Task: estimate the r²SCAN result for hcp Ag.
Answer: unit cell volume (2 atoms) 34.68 Å³

Q: What does r²SCAN give for Fe2PtAl3 in P4/mmm, No. 123?
A: The unit cell volume (6 atoms) is 74.02 Å³.

Task: estimate the GGA-PBEsol result for PtAu4 in Immm.
Answer: unit cell volume 165.7 Å³, number of formula units Z 2 and volume per atom 16.57 Å³

Q: What does HSE12s give for RuCu2Al in F-43m, No. 216?
A: The unit cell volume (Z = 4) is 201.8 Å³.

Q: What does PET-MAD-S 1.6 (machine-learned potential) give for C54 TiGe2 in Fddd?
A: The unit cell volume is 382.4 Å³, the number of atoms in the cell is 24 and the volume per atom is 15.93 Å³.

Task: estimate the HSE06+D3 result for CdGa2SnP4 in I-42m, No. 121.
Answer: unit cell volume (Z = 2) 351.4 Å³

Q: What does PET-OMat-S (machine-learned potential) give for GaN?
A: The unit cell volume (4 atoms) is 47.02 Å³.

Task: estimate the r²SCAN result for WIr4 in I4/m, No. 87.
Answer: unit cell volume (10 atoms) 144.7 Å³

Task: estimate the rev-vdW-DF2 result for VZrS2Se2 in C2/m, No. 12.
Answer: unit cell volume (Z = 2) 255.8 Å³

Q: What does PET-OMAD-S+D3(BJ) (machine-learned potential) give for In5As3Sb2 in C2, No. 5?
A: The unit cell volume is 592.2 Å³ and the number of formula units Z is 2.

Q: What does BEEF-vdW give for alpha-O in C2/m (remark: doubtful: it relaxed to a cell whose proportions differ from the given one's by over 8%)?
A: The unit cell volume (4 atoms) is 74.82 Å³ and the volume per atom is 18.71 Å³.

Q: What does PBE+U give for Er3Gd2Sn2P in Amm2, No. 38?
A: The unit cell volume is 851.2 Å³ and the number of atoms in the cell is 32.

Task: estimate the r²SCAN result for Sc5Zr3 in Pmn2_1, No. 31.
Answer: unit cell volume (16 atoms) 386.9 Å³

Task: estimate the GGA-PBEsol result for WSe3 in P4/nmm, No. 129.
Answer: unit cell volume (Z = 2) 267.3 Å³

Q: What does GGA-PBEsol give for Pb2SnCd2Te5 in R3m, No. 160?
A: The unit cell volume (hexagonal axes) is 907.5 Å³, the number of atoms in the cell is 30 and the volume per atom is 30.25 Å³.

Q: What does PBE0 give for ordered Sr2Zr0.75Ti0.25GeO6 in Pm-3m, No. 221?
A: The unit cell volume is 485.2 Å³ and the number of atoms in the cell is 40.

Q: What does SOGGA11 give for Mg2ZrIn in P4/mmm?
A: The unit cell volume is 90.76 Å³ and the number of atoms in the cell is 4.

Task: estimate the DFT-LDA result for SnCdSSe in R3m, No. 160.
Answer: unit cell volume (hexagonal axes, Z = 3) 271.2 Å³ and volume per atom 22.60 Å³

Q: What does r²SCAN give for K2RuCl2F4 in C2/m, No. 12?
A: The unit cell volume (18 atoms) is 392.2 Å³ and the volume per atom is 21.79 Å³.

Q: What does r²SCAN give for YZnSn2 in P4/nmm, No. 129?
A: The unit cell volume is 186.0 Å³ and the number of atoms in the cell is 8.

Task: estimate the CHGNet 0.3.0 (machine-learned potential) result for ZrHfO4 in Pc.
Answer: unit cell volume 143.7 Å³ and number of formula units Z 2

Task: estimate the mBEEF result for Ba3CaSbTe2Cl in Immm, No. 71.
Answer: unit cell volume 647.9 Å³ and number of atoms in the cell 16

Task: estimate the SevenNet-l3i5 (machine-learned potential) result for SrAuP in P-6m2.
Answer: unit cell volume 71.56 Å³, number of atoms in the cell 3 and volume per atom 23.85 Å³

Q: What does rev-vdW-DF2 give for SnPbS2 in P4mm, No. 99?
A: The unit cell volume (Z = 1) is 101.8 Å³ and the volume per atom is 25.44 Å³.